Simulation summary

- W2FeB2 (space group P4/mbm): TPSS volume of the unit cell (Z = 2) 104.5 Å³, volume per atom 10.45 Å³
- AsPPu2 (space group No. 123): HSE12s volume of the unit cell 100.0 Å³, number of formula units Z 1, volume per atom 25.01 Å³
- B19 MoIr (space group Pmma): DFT-r2SCAN volume of the unit cell 58.92 Å³, number of atoms in the cell 4
- Pb6S5Se (space group No. 12): SevenNet-l3i5 (machine-learned potential) volume of the unit cell 662.4 Å³, number of atoms in the cell 24
- CaB2SiS6 (space group P1): DFT-r2SCAN volume of the unit cell 183.4 Å³, number of formula units Z 1, volume per atom 18.34 Å³
- Ruddlesden-Popper Ba2O4Sn (space group No. 139): PET-OMAD-S+D3(BJ) (machine-learned potential) volume of the unit cell (14 atoms) 222.6 Å³
- CsGe2Ir5Sc (space group No. 123): DFT-r2SCAN volume of the unit cell (9 atoms) 182.9 Å³
- CdLaMgSc (space group No. 216): DFT (LDA) volume of the unit cell (16 atoms) 401.5 Å³, volume per atom 25.09 Å³